Computed values

At the DFT-r2SCAN level, Cu2ZnSiSe4 in I-42m shows a cell volume per atom of 21.1 Å³/atom. According to PBE+D3(BJ), a 2D form of monoclinic Ti2AsPCl2 in Pm (2-layer-thick film) has a cleavage energy Ecl of 0.44 J/m^2. At the DFT (LDA) level, rhombohedral MoVC2 in R-3m shows a density of electronic states g(E) within roughly 0.2 eV on either side of the Fermi level of 0.573 states/eV per atom and a mean carrier speed at the Fermi energy of 5.075 10⁵ m/s. At the DFT-PBE level, TaNbAsP in Imm2 (+2.4% biaxial strain in the (001) plane) (remark: doubtful) shows a mean carrier speed at the Fermi energy of 3.169 10⁵ m/s.